DFT results

Zr$_4$NiZn$_3$ (space group P4/mmm, #123) was studied in r2SCAN, where its distance to the convex hull equals 50 meV per atom, its cohesive energy (E$_{coh}$) equals 4.28 eV per atom, its electronic density of states at the Fermi level N(E$_F$) equals 0.48 per eV per atom, its unrenormalised electronic heat capacity coefficient equals 9.04 mJ/(mol K²) and its density equals 7.20 g/cm³. NbP (space group I41md) was studied in r2SCAN, where its average linear CTE at 300 K equals 5.546 10⁻⁶/K, its overall Grueneisen parameter (T = 300 K) equals 1.439, its C$_p$ at 300 K equals 43.40 J/(mol K) and its S(298.15 K) equals 43.10 J/(mol K).